Calculations on Zn3In (R-3m) with r²SCAN yield a cell volume (hexagonal axes, 12 atoms) of 211.7 Å³. With r2SCAN+U, we obtain for K2MnPdF6 (P2_1/c) a cell volume of 297.4 Å³ and a number of atoms in the cell of 20. With N12, we obtain for BaGa2In2O7 (R32) a cell volume (hexagonal axes, 36 atoms) of 712.4 Å³. Calculations on In6NPSb4 (Pmm2) with LDA yield a cell volume of 342.4 Å³ and a number of formula units Z of 1. Calculations on fcc aluminium with GGA-PBE yield a cell volume (4 atoms) of 65.73 Å³. Calculations on Ga2PSb (P3m1) with PET-OMAD-S (machine-learned potential) yield a cell volume of 96.21 Å³, a number of formula units Z of 1 and a volume per atom of 24.05 Å³. With GGA-PBEsol, we obtain for WCoCuAl (P4mm) a cell volume of 50.05 Å³, a number of formula units Z of 1 and a volume per atom of 12.51 Å³. Calculations on AuGe4 (Ccce) with MS-PBEl yield a cell volume of 374.0 Å³, a number of formula units Z of 4 and a volume per atom of 18.70 Å³. With r²SCAN, we obtain for ordered Sc0.75Ga0.25N (P4/mmm) a cell volume of 88.38 Å³ and a number of atoms in the cell of 8. Calculations on Lu3NiRh2 (P4/mmm) with r²SCAN yield a cell volume of 109.4 Å³, a number of formula units Z of 1 and a volume per atom of 18.23 Å³. Calculations on LaGaPb (P6_3/mmc) with GGA-PBE yield a cell volume (6 atoms) of 170.9 Å³ and a volume per atom of 28.49 Å³. With r²SCAN, we obtain for SrHf7O15 (P-1) a cell volume (Z = 2) of 552.9 Å³. Calculations on Mn6Fe4Ge5Si (Amm2) with r²SCAN yield a cell volume of 429.8 Å³, a number of formula units Z of 2 and a volume per atom of 13.43 Å³. Calculations on Li5P (P6/mmm) with r²SCAN yield a cell volume of 85.44 Å³ and a number of atoms in the cell of 6. With PET-MAD-S 1.6 (machine-learned potential), we obtain for AlSc3O6 (R3) a cell volume (hexagonal axes, 30 atoms) of 324.3 Å³. With PET-OMAD-S (machine-learned potential), we obtain for La4Pt3Pb (Pmm2) a cell volume of 211.8 Å³ and a number of formula units Z of 1. With GGA-PBEsol, we obtain for CuPt-ordered Al0.5Ga0.5As a cell volume (hexagonal axes, 12 atoms) of 276.0 Å³. With SevenNet-0 (machine-learned potential), we obtain for CuInF4 (R-3m) a cell volume (hexagonal axes) of 229.9 Å³, a number of formula units Z of 3 and a volume per atom of 12.77 Å³. With r2SCAN+rVV10, we obtain for ZrMo2O7 (P-1) a cell volume of 470.4 Å³, a number of atoms in the cell of 40 and a volume per atom of 11.76 Å³. With PET-OMAD-S (machine-learned potential), we obtain for AuIn2 (Fm-3m) a cell volume of 279.6 Å³ and a number of formula units Z of 4. Calculations on bismuth tetroxide (Pbcn) with r²SCAN yield a cell volume of 699.8 Å³, a number of atoms in the cell of 48 and a volume per atom of 14.58 Å³. Calculations on Ca26RuC27Se9 (P3m1) with HSE yield a cell volume (63 atoms) of 1183 Å³. With GGA-PBE, we obtain for CaReH9 (P6_3/mmc) a cell volume of 184.0 Å³ and a number of atoms in the cell of 22. With r2SCAN+U, we obtain for SrNi(SeO4)2 (R-3) a cell volume (hexagonal axes, Z = 3) of 455.8 Å³ and a volume per atom of 12.66 Å³.